optB88-vdW predicts that Sn5GeAs6 [Cm] has a formation energy referenced to the C2/m phases of GeAs and SnAs of 7.117 meV per atom.